InSnCl3 in R3c; r2SCAN+rVV10; mean electron effective mass: 0.91 m_e
LaPdAu4 in P-6m2; r2SCAN (remark: metallic, and in good metals electrons carry most of the heat); electronic thermal conductivity by Wiedemann Franz at 300 K: 21 W/(m K); bulk over shear modulus: 3.86; longitudinal sound speed: 3.49 km/s; transverse sound speed: 1.53 km/s; mean sound speed: 1.73 km/s; Debye temperature: 188 K; minimum lattice thermal conductivity: 0.49 W/(m K)
C8H10BaN4O8 in P-1; r2SCAN+rVV10; elastic constant (C45): -7.4 GPa; elastic constant (C46): 13.0 GPa; elastic constant (C56): -6.3 GPa
Ni$_{6}$Ge$_{2}$Si in P-62m; r2SCAN; colour CIELAB (L*): 80; colour CIELAB (a*): 0.00; colour CIELAB (b*): 6; colour CIELAB (C*): 6
BeZn$_{3}$Se$_{2}$STe in Cm; HSE06; theoretical smallest direct gap: 2.382 eV
RuSi$_{2}$ (ruthenium silicide) in Cmce, carbon interstitial defect; r2SCAN; binding energy of one added C atom: -3.91 eV; volume that one added C atom takes up: 11.1 Å³; change of the cell's net moment with one C atom added: 0.00 μB
Rh$_{8}$GeSb$_{2}$ in Immm; r2SCAN; resistivity times mean free path along worst axis: 31.7 ×10⁻¹⁶ Ω m²
Co$_{2}$Rh$_{3}$ intermetallic in Immm; r2SCAN; formation energy: 0.04 eV/atom
Sc$_{2}$HfRh$_{3}$ intermetallic in Cmmm; r2SCAN; reflectance (450 nm): 31 %; reflectance (550 nm): 38 %; reflectance (633 nm): 50 %; reflectance (650 nm): 52 %
antiperovskite Co$_{3}$ZnN; r2SCAN; magnetisation: 0.81 T; spin polarisation at Fermi level: -35 %
Y$_{7}$Co$_{6}$Al$_{7}$ intermetallic in P4/mbm; r2SCAN; mean Bader charge (Y): 1.49 e; mean Bader charge (Co): -2.09 e; mean Bader charge (Al): 0.31 e
InGeSb in R3m; PET-OMAD-S (machine-learned potential); bulk modulus: 41 GPa
TlOsO$_{4}$ (thallium osmium oxide) in I4$_{1}$/a; r2SCAN; field gradient Vzz (Tl): 1.88 ×10²¹ V/m²; field gradient's asymmetry (Tl): 0.00; field gradient Vzz (O): 6.85 ×10²¹ V/m²; field gradient's asymmetry (O): 0.80; quadrupole coupling size (O): 4.24 MHz; highest NQR line (O): 1.16 MHz
CaMgPtGa intermetallic in Amm2; r2SCAN; field gradient Vzz (Mg): 1.52 ×10²¹ V/m²; field gradient's asymmetry (Mg): 0.61; quadrupole coupling size (Mg): 7.29 MHz; highest NQR line (Mg): 2.06 MHz; field gradient Vzz (Ga): 2.67 ×10²¹ V/m²; field gradient's asymmetry (Ga): 0.41
RbAg2CeCl8 in No. 2; r2SCAN+rVV10 shifted to the HSE06 gap; onset of direct absorption at 10 per μm: 0.44 eV; direct absorption at 589 nm: 10 per μm; efficiency of an ideal solar cell 0.5 μm thick by direct absorption: 10.6 %
NbMoSi in Fmmm; PBEsol; density: 7.98 g/cm³; energy above competing phases: 120 meV/atom; states at Fermi level: 0.82 per eV per atom